Calculated properties

trigonal COTa2 (P3m1) (constrained to the Ta2CN lattice) was studied in PBEsol, where its phonon contribution to the basal-plane electrical resistivity at room temperature equals 54.76 μΩ·cm, its phonon-limited resistivity along the c axis at room temperature equals 113.8 μΩ·cm, its EPC constant λ equals 0.398 and its electronic mean free path ℓ at room temperature equals 7.712 nm.

tetragonal AgMoPt (I4mm) (constrained to the MoRhPt lattice) was studied in PBEsol, where its phonon contribution to the basal-plane electrical resistivity at room temperature equals 10.59 μΩ·cm, its phonon-limited resistivity along the c axis at room temperature equals 14.02 μΩ·cm, its EPC constant λ equals 0.323 and its electronic mean free path ℓ at room temperature equals 9.916 nm.

Within r2SCAN, trigonal AgAu2LaZn2 (P-3m1) (constrained to the SrAu2AgZn2 lattice) is found to have a phonon contribution to the basal-plane electrical resistivity at room temperature of 30.54 μΩ·cm, a phonon-limited resistivity along the c axis at room temperature of 98.95 μΩ·cm, an EPC constant λ of 1.037 and an electronic mean free path ℓ at room temperature of 3.790 nm.